First-principles data

| Formula | Symmetry | Case | Theory | Remark | Result |
|---|---|---|---|---|---|
| Er2PdGa3 | Cm | - | DFT-r2SCAN | - | B0 96 GPa |
| orthorhombic InTaO₄ (indium tantalate) | Pnc2 | - | DFT-r2SCAN | signs depend on the cell's orientation | r33 (ionic) 6.41 pm/V; r42 (ionic) 4.22 pm/V; r13 (ionic) 2.52 pm/V; r23 (ionic) 2.19 pm/V; r51 (ionic) 1.61 pm/V |
| rhombohedral Ca₄Ag₃Ge | R-3m | Bi dopant on a Ge site, 1/4 substitution | r2SCAN+SOC | - | substitution energy E_sub -0.4 eV |
| monoclinic IrTeI | P2₁/m | - | r2SCAN+rVV10 | - | distance to the convex hull 57 meV atom⁻¹; atomisation energy per atom 4.07 eV atom⁻¹; crystal density 8.86 g cm⁻³; formation energy per atom including spin-orbit coupling -0.184 eV atom⁻¹ |
| C30H30CoF6N6O2 | P-1 | - | DFT-HSE06 | - | calculated direct gap Eg^dir 3.62 eV |
| diamond cubic silicon | - | substitutional Sb paired with substitutional Sb | DFT-HSE06 | - | transition level ε(+1/+2) measured from the VBM 0.88 eV; transition level ε(+1/+2) measured down from the CBM 0.26 eV; transition level ε(0/+1) measured from the VBM 1.09 eV; transition level ε(0/+1) measured down from the CBM 0.06 eV |
| orthorhombic Li₃Pt₆Al(1 3 1) slab | Cmmm | - | DFT-r2SCAN | - | γ_surf 1.5 J/m² |
| Mg3Ir2 | I4/mmm | - | DFT-PBEsol | - | B0 106 GPa |
| triclinic SbSeS₅ | P1 | - | DFT-HSE06 | - | calculated band gap 2.4 eV |
| Na2PbNpBr8 | P2/m | - | r2SCAN+rVV10 shifted to the HSE06 gap | - | calculated offset of the absorption onset above the band gap 0.09 eV; photon energy at which the direct absorption coefficient reaches 10 μm⁻¹ 4.64 eV; α_dir(589 nm) 0.73 per μm; ideal PCE at 0.5 μm absorber thickness (direct transitions only) 20.0 % |
| rhombohedral Li₂TaNbO₆ | R3 | - | DFT-r2SCAN | - | ε_inf 4.79; ε_ion 32.1; real part of the refractive index 2.19; double refraction 0.021; reflectivity below the band gap 0.139; electronic dipole polarizability 14.1 Å³ per formula unit |
| orthorhombic Cs₅As₂Cl₂ | Cmce | - | r2SCAN+rVV10 shifted to the HSE06 gap | - | calculated offset of the absorption onset above the band gap 0.48 eV; photon energy at which the direct absorption coefficient reaches 10 μm⁻¹ 1.30 eV; α_dir(589 nm) 0.082 per μm; ideal PCE at 0.5 μm absorber thickness (direct transitions only) 9.7 % |
| monoclinic Pr₂Co₂Al | C2/c | - | DFT-r2SCAN | - | Curie-Weiss temperature ΘCW (4f moments not included) 224 K |
| tetragonal Mn₁₀C₂N₃ | I4₁md | - | r2SCAN+rVV10 | - | net spin moment 0.2 μ_B/atom |
| tetragonal Na₂MgGeTe₄ | I-42m | - | DFT-r2SCAN | - | atomic volume 30 Å^3/atom |
| monoclinic Sc₂GeO₅ | C2/c | - | DFT-r2SCAN | - | mean Sc Bader volume 8.9 Å³; mean Ge Bader volume 7.5 Å³; mean O Bader volume 14.9 Å³ |